With PBEsol on HSE06 bands with spin–orbit coupling, we obtain for conduction electrons in 3R-tungsten disulfide (remark: The mobility isn't shown to be converged with the carriers' mesh of wavevectors; Its two meshes differ by a factor of 1.5 or more, so the mobility and what follows from it may be far off; The power factor isn't converged with the carriers' mesh of wavevectors) an effective density of states at 300 K of 3.2 ×10¹⁹ per cm³, a modelled Seebeck coefficient at 1e18 per cm3 at 300 K of -430 μV/K, a modelled highest power factor at 300 K of 120 μW/(cm K²), an electronic permittivity of 10.0 and a static permittivity of 10.1.